First-principles data

Formula  Symmetry  Case  Method  Remark  Result
YbPtPb₂  P4/mmm  -  TASK  -  spectral reflectance at 589 nm 77.58 %; n at 589 nm 1.479; imaginary part of the refractive index at 589 nm 4.500; n at 193 nm 0.935; imaginary part of the refractive index at 193 nm 1.486
a-As₂TeSe₂  -  -  r2SCAN+rVV10  a learned potential made the glass; this method failed its lab check; its conductivities tend to be low  vibrational thermal conductivity at 100 K in the Allen–Feldman model 0.128 W/mK; vibrational thermal conductivity at 150 K in the Allen–Feldman model 0.135 W/mK; vibrational thermal conductivity at 200 K in the Allen–Feldman model 0.138 W/mK; vibrational thermal conductivity at 250 K in the Allen–Feldman model 0.139 W/mK; vibrational thermal conductivity at 400 K in the Allen–Feldman model 0.140 W/mK; vibrational thermal conductivity at 500 K in the Allen–Feldman model 0.141 W/mK
PtO₂(O₂)  C2/m  -  r2SCAN+rVV10  -  enthalpy of formation -0.38 eV/atom
LiBaZnF₆  P312  -  HSE06 hybrid DFT  doubtful: a missing or small moment may come from starting with too little spin, or none  theoretical E_gap 0.00 eV
L10 CoNi(001)  P4/mmm  -  r2SCAN meta-GGA  -  surface formation energy 2.66 J m-2
LiPaCl₅  C2/c  -  r2SCAN+rVV10  -  theoretical minimum vertical gap between the valence and conduction bands 1.19 eV; bandgap calculated with spin–orbit coupling (SOC) 0.91 eV
Hg₂BeTe₃  Cmc2₁  Te_Hg  DD-RSH-CAM  further charges may be stable  charge-state transition level (+2/+1) referenced to the VBM 0.14 eV; charge-state transition level (+2/+1) under the CBM 1.29 eV; charge-state transition level (+1/0) referenced to the VBM 0.22 eV; charge-state transition level (+1/0) under the CBM 1.21 eV; charge-state transition level (0/-2) referenced to the VBM 1.09 eV; charge-state transition level (0/-2) under the CBM 0.34 eV
Zn2Hg2SSe3  R3m  -  r2SCAN meta-GGA  -  volume per atom 25.1 Å³ per atom